DFT results

[PBE] tetragonal InLiS (space group P4/mmm, tetragonal): unit-cell volume = 66.97 Å³, number of formula units Z = 1
[PET-OMAD-S+D3(BJ) (machine-learned potential)] monoclinic BaSr2CaTe4 (space group P2/m, monoclinic): unit-cell volume = 277.1 Å³, number of atoms in the cell = 8